First-principles data

| crystal | space group | functional | remark | result |
|---|---|---|---|---|
| intermetallic HfW2Au | No. 129 | r2SCAN+rVV10 | - | net magnetic moment per formula unit 0.00 μB |
| La2YGaO6 (lanthanum yttrium gallium oxide) | No. 14 | r²SCAN | - | net moment per formula unit 0.00 μB |
| YTa3O9 | Pmc21 | r²SCAN | - | total magnetic moment per formula unit 0.00 μB |
| Mn6AlGe (manganese aluminum germanide) | No. 187 | HSE06 | not the ground state | net magnetic moment 25.14 μB per formula unit |